First-principles data

Formula & Symmetry & Method & Free-carrier plasma frequency [eV] & Square root of the mean-square Fermi velocity [×10⁵ m/s] & Electrical resistivity times electron MFP [×10⁻¹⁶ Ω m²] & Smallest principal plasma frequency [eV] & ω$_p$,max [eV] & Resistivity–mean free path product along the best axis [×10⁻¹⁶ Ω m²] \\
\hline
K$_3$CaIr$_2$O$_9$ & P6$_3$/mmc & r²SCAN & 0.59 & 0.72 & 120 & 0.28 & 0.69 & 87.8 \\
RhSi$_4$As$_4$ & P1 & r²SCAN & 3.05 & 4.65 & 26.7 & 2.63 & 3.34 & 23.0 \\